Crystal, Symmetry, Functional, Fermi-level limit for hole doping measured upward from the top of the valence band [eV], E_C − E_F at the n-type dopability limit [eV]
GaInS3, Cmc21, r2SCAN+rVV10 with HSE06 band edges, 0.61, -0.15
Cu2HfSeTe2, C2/m, r2SCAN with HSE06 band edges, -0.46, 0.47
Al3C3Sc, P63/mmc, r2SCAN with HSE06 band edges, -0.25, -0.94
Sn3TeSe8, R-3m, r2SCAN+rVV10 with HSE06 band edges, -0.30, -0.85